Calculated properties

With PBEsol, we obtain for K3HCl2 (P-3m1) a unit cell volume (6 atoms) of 167.3 Å³.
Calculations on Ba3Au2Zn3 (No. 63) with r2SCAN yield a unit cell volume of 957.4 Å³, a number of formula units Z of 4 and a volume per atom of 29.92 Å³.
With r²SCAN+D4, we obtain for C4O2N4S2 (No. 58) a unit cell volume of 350.2 Å³, a number of atoms in the cell of 24 and a volume per atom of 14.59 Å³.
With r²SCAN+rVV10, we obtain for Cs3RbKI5 (R3m) a unit cell volume (hexagonal axes, 30 atoms) of 1559 Å³.
Calculations on B2 NiMn with SevenNet-l3i5 (machine-learned potential) yield a unit cell volume of 24.83 Å³, a number of atoms in the cell of 2 and a volume per atom of 12.42 Å³.
With r²SCAN+rVV10, we obtain for K2Cd2Te2S (No. 12) a unit cell volume (14 atoms) of 454.6 Å³.
Calculations on KCuTiSe2S (No. 63) with r2SCAN yield a unit cell volume (24 atoms) of 518.9 Å³.
With r²SCAN+U, we obtain for MnBr2 (No. 122) a unit cell volume of 397.4 Å³ and a number of formula units Z of 4.
With r2SCAN, we obtain for PtGa5 (No. 11) a unit cell volume (48 atoms) of 838.1 Å³.
With optB86b-vdW+U, we obtain for CaMn2O8 (No. 164) a unit cell volume of 158.8 Å³ and a number of formula units Z of 1.
Calculations on Zr2TiS3H3Br3 (No. 8) with HSE06+D3(BJ) yield a unit cell volume of 389.3 Å³ and a number of atoms in the cell of 24.
Calculations on Na2PuSbS4 (P2/m) with r2SCAN yield a unit cell volume of 187.1 Å³ and a number of atoms in the cell of 8.